{"compound": "ReVCl₆", "space_group": "Pnnm", "method": "PBE+U", "conventional cell volume [Å³]": 514.2, "number of atoms in the cell": 16}
{"compound": "Ti₂BC", "space_group": "Amm2", "method": "rVV10", "unit-cell volume [Å³]": 79.96, "number of atoms in the cell": 8}
{"compound": "YP₂", "space_group": "Pnma", "method": "r2SCAN", "unit cell volume (12 atoms) [Å³]": 228.5}
{"compound": "ordered CdSe₀.₇₅Te₀.₂₅", "space_group": "P3m1", "method": "r2SCAN", "volume of the unit cell (8 atoms) [Å³]": 243.6}
{"compound": "Al₂SbAs", "space_group": "P4̄m2", "method": "r2SCAN", "cell volume [Å³]": 104.3, "number of formula units Z": 1}
{"compound": "RuTiO₃", "space_group": "R3c", "method": "r2SCAN", "cell volume V (hexagonal axes, Z = 6) [Å³]": 308.2}
{"compound": "AlIn₃P₂Sb₂", "space_group": "Pmm2", "method": "PBEsol", "unit-cell volume [Å³]": 226.3, "number of formula units Z": 1, "volume per atom [Å³]": 28.29}
{"compound": "KBiSe2", "space_group": "C2/c", "method": "r2SCAN+rVV10", "cell volume V [Å³]": 516.6, "number of atoms in the cell": 16}
{"compound": "CoMn", "space_group": "R3̄m", "method": "SevenNet-0 (machine-learned potential)", "remark": "not the ground state", "unit-cell volume (hexagonal axes, Z = 3) [Å³]": 62.27}
{"compound": "CuCs₃O₃", "space_group": "P2₁/c", "method": "r2SCAN+U", "cell volume V [Å³]": 635.3, "number of formula units Z": 4}
{"compound": "WMnRa₂O₆", "space_group": "Fm3̄m", "method": "r2SCAN+U", "conventional cell volume (Z = 4) [Å³]": 579.2}
{"compound": "ordered Sn₀.₂₅Si₀.₇₅", "space_group": "P4̄m2", "method": "PBEsol", "unit cell volume [Å³]": 92.95, "number of atoms in the cell": 4}
{"compound": "In2GaScN4", "space_group": "Pm", "method": "MACE-MPA-0 (machine-learned potential)", "volume of the conventional unit cell (8 atoms) [Å³]": 116.7}
{"compound": "GaAl₂YN₄", "space_group": "I4/mmm", "method": "PBE", "conventional cell volume (Z = 2) [Å³]": 172.6}
{"compound": "cristobalite-type BPO4", "space_group": "I-4", "method": "r2SCAN0", "cell volume [Å³]": 124.8, "number of atoms in the cell": 12}
{"compound": "Co₂ZrGe₃", "space_group": "I4/mmm", "method": "r2SCAN", "unit cell volume [Å³]": 363.5, "number of formula units Z": 4}
{"compound": "ordered Zn₀.₅Cd₀.₅Se", "space_group": "Cmmm", "method": "vdW-DF3-opt2", "volume of the unit cell (16 atoms) [Å³]": 428.7}
{"compound": "In₈SbPAs₆", "space_group": "Cm", "method": "PET-MAD-S 1.6 (machine-learned potential)", "cell volume V [Å³]": 921.9, "number of formula units Z": 2}
{"compound": "NaCl-type gallium(III) arsenide", "method": "r2SCAN", "conventional cell volume [Å³]": 151.1, "number of atoms in the cell": 8}
{"compound": "1T-WS2", "space_group": "P-3m1", "method": "rev-vdW-DF2", "conventional cell volume [Å³]": 53.48, "number of atoms in the cell": 3}
{"compound": "Sn₂Ge₅C", "space_group": "Cmm2", "method": "PBEsol", "cell volume V [Å³]": 356.2, "number of formula units Z": 2, "volume per atom [Å³]": 22.26}
{"compound": "TlTcO₄ (thallium pertechnetate)", "space_group": "I4₁/a", "method": "PBEsol", "volume of the unit cell (24 atoms) [Å³]": 418.9}
{"compound": "PuSrO₄", "space_group": "C2/m", "method": "r2SCAN", "cell volume [Å³]": 163.3, "number of atoms in the cell": 12}
{"compound": "U₃O₈ (triuranium octaoxide)", "space_group": "P6̄2m", "method": "rVV10+U", "remark": "doubtful", "volume of the conventional unit cell (Z = 1) [Å³]": 176.8}